{"formula": "Ca3Ga2P4 (10-1)", "sg": "C2/c, #15", "xc": "r2SCAN", "surface ionization potential (IP) [eV]": 4.13}
{"formula": "BN (boron nitride)", "sg": "Fmm2, #42", "xc": "r2SCAN", "ε∞ (r2SCAN)": 3.85, "measured": "BN (phase not stated): electronic permittivity = 4.5 (optical dielectric constant)"}
{"formula": "MgCdTeSe", "sg": "R3m, #160", "case": "300 K", "xc": "r2SCAN+rVV10", "wavenumber below which vibrational modes carry 50% of the heat current [cm-1]": 33, "wavenumber below which vibrational modes carry 90% of the heat current [cm-1]": 86}
{"formula": "Li2Cd2TeO6", "sg": "C2/m, #12", "xc": "HSE06", "calculated minimum direct band gap [eV]": 3.68, "calculated electronic band gap Eg with SOC included [eV]": 3.40, "calculated lowest direct energy gap with spin–orbit effects [eV]": 3.68}
{"formula": "Ni(IO3)2 (nickel diiodate)", "sg": "P2_1, #4", "xc": "r2SCAN", "Néel temperature TN [K]": 3.2, "MFA critical temperature Tc [K]": 5.5, "Curie–Weiss temperature [K]": -1.9, "magnon bandwidth [meV]": 3.2, "maximum spin-wave velocity [km s⁻¹]": 1.0, "minimum magnon velocity v_min [km s⁻¹]": 0.14}
{"formula": "AlSnF5", "sg": "P2/c, #13", "xc": "HSE06, on the structure from r2SCAN", "ion-clamped dielectric constant from the HSE06 hybrid functional": 2.46}
{"formula": "VPd5", "sg": "Cmmm, #65", "case": "biaxial ε∥ = -0.8%, (100) plane", "xc": "LDA", "magnetization M [Bohr magnetons per atom]": 0.12}
{"formula": "YHOS", "sg": "P21/m", "case": "(010) surface, 5.8 Å film", "xc": "HSE06", "calculated minimum direct band gap [eV]": 3.842}
{"formula": "AgV3O8", "sg": "P21/m", "case": "(001) surface, ending in Ag over O, from the bulk band edges", "xc": "r2SCAN", "surface electron affinity [eV]": 5.47}
{"formula": "Al2SbAs", "sg": "R-3m, #166", "xc": "PET-OMat-S (machine-learned potential)", "min. optical phonon freq. at Γ (imag. as negative) [cm-1]": 39.60}
{"formula": "Cd2MnPuO6", "sg": "R-3, #148", "xc": "r2SCAN+U", "average QTAIM charge of Cd [e]": 1.29, "average QTAIM charge of Mn [e]": 2.03, "average QTAIM charge of Pu [e]": 2.46, "average QTAIM charge of O [e]": -1.18}
{"formula": "SrMgZn2Ga", "sg": "Imm2, #44", "xc": "r2SCAN", "density of states at the Fermi level [per eV per atom]": 0.51}
{"formula": "BaMg4Ag", "sg": "Pmma, #51", "xc": "r2SCAN", "ε2^inter(3 eV)": 6.1, "ε2^inter(5 eV)": 1.6}
{"formula": "La2Ge2Se", "sg": "R-3m, #166", "case": "under 2 GPa pressure", "xc": "r2SCAN", "min. optical phonon freq. at Γ (imag. as negative) [cm-1]": 93.50}
{"formula": "wurtzite InAs", "sg": "P63mc", "case": "As vacancy, in the growth that favours it most", "xc": "r2SCAN+rVV10 with HSE06 band edges", "defect formation enthalpy with the Fermi energy at midgap [eV]": 1.81}
{"formula": "HfPt3Zr4N2", "sg": "Fmmm, #69", "xc": "LDA", "remark": "doubtful: it includes the strain energy of another functional's geometry", "enthalpy of formation [eV per atom]": -0.72}